crystal, space group, method, result
MnNbS5, P21/m, r²SCAN+rVV10, net magnetic moment 0.00 μB/atom
ThFeAsN, P4/nmm, r2SCAN meta-GGA, vibrational free energy (50 K) 43 meV/atom; vibrational free energy (100 K) 39 meV/atom; vibrational free energy (200 K) 23 meV/atom; vibrational free energy (600 K) -123 meV/atom; vibrational free energy (1000 K) -341 meV/atom